Simulation summary

Ca3Rh7B2 (R-3m) by r2SCAN => Ca-3d N(E_F) per eV per Ca atom 0.16, Rh-4d N(E_F) per eV per Rh atom 0.82, B-2p N(E_F) per eV per B atom 0.20
Hf2AuZn16 (R3m, no. 160) by r2SCAN => Hf-5d N(E_F) per eV per Hf atom 0.83, Au-5d N(E_F) per eV per Au atom 0.039, Zn-3d N(E_F) per eV per Zn atom 0.006
La2InTe (Pmmm, no. 47) by r2SCAN+rVV10 => La-5d N(E_F) per eV per La atom 0.73, La-4f N(E_F) per eV per La atom 0.085, In-5s N(E_F) per eV per In atom 0.010, In-5p N(E_F) per eV per In atom 0.97, Te-5s N(E_F) per eV per Te atom 0.002, Te-5p N(E_F) per eV per Te atom 0.052
Mg6Rh5Bi (Immm, no. 71) by r2SCAN => Rh-4d N(E_F) per eV per Rh atom 0.42, Bi-6s N(E_F) per eV per Bi atom 0.042, Bi-6p N(E_F) per eV per Bi atom 0.49
Sr2MnRh4As3 (P-4m2, no. 115) by r2SCAN => Sr-4d N(E_F) per eV per Sr atom 0.34, Mn-3d N(E_F) per eV per Mn atom 0.19, Rh-4d N(E_F) per eV per Rh atom 0.53, As-4s N(E_F) per eV per As atom 0.022, As-4p N(E_F) per eV per As atom 0.45
Ti2V4Ga3N3 (C2/c) by r2SCAN => Ti-3d N(E_F) per eV per Ti atom 0.46, V-3d N(E_F) per eV per V atom 0.66, Ga-4s N(E_F) per eV per Ga atom 0.016, Ga-4p N(E_F) per eV per Ga atom 0.12, N-2p N(E_F) per eV per N atom 0.055
Hf3Zr2In2 (C2/m) by r2SCAN => Hf-5d N(E_F) per eV per Hf atom 0.86, Zr-4d N(E_F) per eV per Zr atom 0.76, In-5s N(E_F) per eV per In atom 0.020, In-5p N(E_F) per eV per In atom 0.34
MnPt9Sb2 (P4/mmm) by r2SCAN => Mn-3d N(E_F) per eV per Mn atom 0.041, Pt-5d N(E_F) per eV per Pt atom 0.43, Sb-5s N(E_F) per eV per Sb atom 0.007, Sb-5p N(E_F) per eV per Sb atom 0.13
Y3Au2Ga4 (C2/m, no. 12) by r2SCAN => Y-4d N(E_F) per eV per Y atom 0.56, Au-5d N(E_F) per eV per Au atom 0.053, Ga-4s N(E_F) per eV per Ga atom 0.020, Ga-4p N(E_F) per eV per Ga atom 0.17
CuMnTe2 (P-4m2, no. 115) by r2SCAN+rVV10 => Cu-3d N(E_F) per eV per Cu atom 0.29, Mn-3d N(E_F) per eV per Mn atom 0.13, Te-5s N(E_F) per eV per Te atom 0.007, Te-5p N(E_F) per eV per Te atom 0.50
EuWF6 (C2/m) by r2SCAN+U => Eu-5d N(E_F) per eV per Eu atom 0.051, Eu-4f N(E_F) per eV per Eu atom 3.99, W-5d N(E_F) per eV per W atom 1.64, F-2p N(E_F) per eV per F atom 0.078
Ca5Cr3O12 (Pnma, no. 62) by r2SCAN+U => Ca-3d N(E_F) per eV per Ca atom 0.031, Cr-3d N(E_F) per eV per Cr atom 0.93, O-2p N(E_F) per eV per O atom 0.18
YbZrAs2 (R-3m, no. 166) by r2SCAN => Yb-5d N(E_F) per eV per Yb atom 0.088, Yb-4f N(E_F) per eV per Yb atom 0.99, Zr-4d N(E_F) per eV per Zr atom 0.21, As-4s N(E_F) per eV per As atom 0.001, As-4p N(E_F) per eV per As atom 0.12
Ba2Cu2Zn15 (R-3m, no. 166) by r2SCAN => Ba-5d N(E_F) per eV per Ba atom 1.00, Cu-3d N(E_F) per eV per Cu atom 0.082, Zn-3d N(E_F) per eV per Zn atom 0.008
HfTiCo2Cu2Al2 (P-4m2, no. 115) by r2SCAN => Hf-5d N(E_F) per eV per Hf atom 0.44, Ti-3d N(E_F) per eV per Ti atom 0.80, Co-3d N(E_F) per eV per Co atom 0.34, Cu-3d N(E_F) per eV per Cu atom 0.15, Al-3p N(E_F) per eV per Al atom 0.14
Y6AlTe2 (P-62m, no. 189) by r2SCAN+rVV10 => Y-4d N(E_F) per eV per Y atom 0.95, Al-3p N(E_F) per eV per Al atom 0.16, Te-5s N(E_F) per eV per Te atom 0.012, Te-5p N(E_F) per eV per Te atom 0.045
Ba6MgAl2 (Immm, no. 71) by r2SCAN => Ba-5d N(E_F) per eV per Ba atom 0.62, Al-3p N(E_F) per eV per Al atom 0.68
BaSr2Ga2Sn2 (Immm, no. 71) by r2SCAN => Ba-5d N(E_F) per eV per Ba atom 0.48, Sr-4d N(E_F) per eV per Sr atom 0.28, Ga-4s N(E_F) per eV per Ga atom 0.042, Ga-4p N(E_F) per eV per Ga atom 0.21, Sn-5s N(E_F) per eV per Sn atom 0.002, Sn-5p N(E_F) per eV per Sn atom 0.16
NiPtAl (I4mm, no. 107) by r2SCAN => Ni-3d N(E_F) per eV per Ni atom 0.62, Pt-5d N(E_F) per eV per Pt atom 0.25, Al-3p N(E_F) per eV per Al atom 0.21
HfV3C2As2 (P3m1, no. 156) by r2SCAN => Hf-5d N(E_F) per eV per Hf atom 0.18, V-3d N(E_F) per eV per V atom 0.63, C-2p N(E_F) per eV per C atom 0.054, As-4s N(E_F) per eV per As atom 0.012, As-4p N(E_F) per eV per As atom 0.086
Y2Pd4InGa3 (P-4m2, no. 115) by r2SCAN => Y-4d N(E_F) per eV per Y atom 0.86, Pd-4d N(E_F) per eV per Pd atom 0.26, In-5s N(E_F) per eV per In atom 0.058, In-5p N(E_F) per eV per In atom 0.56, Ga-4s N(E_F) per eV per Ga atom 0.042, Ga-4p N(E_F) per eV per Ga atom 0.57
Pt6ZnIn (P4/mmm, no. 123) by r2SCAN => Pt-5d N(E_F) per eV per Pt atom 0.89, Zn-3d N(E_F) per eV per Zn atom 0.014, In-5s N(E_F) per eV per In atom 0.18, In-5p N(E_F) per eV per In atom 0.11
Ba2Rh2Sn2N (C2/m, no. 12) by r2SCAN => Ba-5d N(E_F) per eV per Ba atom 0.47, Rh-4d N(E_F) per eV per Rh atom 0.63, Sn-5s N(E_F) per eV per Sn atom 0.034, Sn-5p N(E_F) per eV per Sn atom 0.51, N-2p N(E_F) per eV per N atom 0.42
Cu6Au3Ge (P21/m) by r2SCAN => Cu-3d N(E_F) per eV per Cu atom 0.096, Au-5d N(E_F) per eV per Au atom 0.080, Ge-4s N(E_F) per eV per Ge atom 0.092, Ge-4p N(E_F) per eV per Ge atom 0.38
Sr2RhPt3Zn4 (P-4m2, no. 115) by r2SCAN => Sr-4d N(E_F) per eV per Sr atom 0.22, Rh-4d N(E_F) per eV per Rh atom 0.51, Pt-5d N(E_F) per eV per Pt atom 0.15, Zn-3d N(E_F) per eV per Zn atom 0.008
ZrVGe (I4/mmm, no. 139) by r2SCAN => Zr-4d N(E_F) per eV per Zr atom 0.38, V-3d N(E_F) per eV per V atom 0.51, Ge-4s N(E_F) per eV per Ge atom 0.002, Ge-4p N(E_F) per eV per Ge atom 0.075
BaAg8In4 (I4/mmm, no. 139) by r2SCAN => Ba-5d N(E_F) per eV per Ba atom 0.69, Ag-4d N(E_F) per eV per Ag atom 0.046, In-5s N(E_F) per eV per In atom 0.090, In-5p N(E_F) per eV per In atom 0.47
Sc8CO3S3 (R-3m) by r2SCAN => Sc-3d N(E_F) per eV per Sc atom 0.64, C-2p N(E_F) per eV per C atom 0.046, O-2p N(E_F) per eV per O atom 0.049, S-3p N(E_F) per eV per S atom 0.056
NiPtBi6 (C2/m, no. 12) by r2SCAN+rVV10 => Ni-3d N(E_F) per eV per Ni atom 0.68, Pt-5d N(E_F) per eV per Pt atom 0.36, Bi-6s N(E_F) per eV per Bi atom 0.080, Bi-6p N(E_F) per eV per Bi atom 0.45
β-V2N (P-31m) by r2SCAN => V-3d N(E_F) per eV per V atom 0.72, N-2p N(E_F) per eV per N atom 0.031
IrZnSn (P4/nmm, no. 129) by r2SCAN => Ir-5d N(E_F) per eV per Ir atom 0.27, Zn-3d N(E_F) per eV per Zn atom 0.011, Sn-5s N(E_F) per eV per Sn atom 0.035, Sn-5p N(E_F) per eV per Sn atom 0.34
Pt2ZrAl (P6_3/mmc, no. 194) by r2SCAN => Zr-4d N(E_F) per eV per Zr atom 0.86, Pt-5d N(E_F) per eV per Pt atom 0.19, Al-3p N(E_F) per eV per Al atom 0.67